Simulation summary

Within r2SCAN, cubic Rh7Y4Ge6 in Im-3m is found to have a shear modulus μ of 84 GPa and an E of 210 GPa. UWO5 in P2221 was studied in r2SCAN+U, where its effective DOS Nv (T = 300 K) equals 2.2e+20 cm⁻³, its separation of the two highest valence bands in the VBM spin channel equals 0.17 eV and its absolute energy difference between the majority- and minority-spin VBMs equals 0.26 eV. The (011) facet of orthorhombic FeSiAsP in Pnma (no spin) was studied in r2SCAN, where its surface formation energy equals 1.26 J m⁻². The (100) facet of orthorhombic GaPd2U in Pnma (U termination above Ga) was studied in r2SCAN, where its surface formation energy equals 1.35 J m⁻².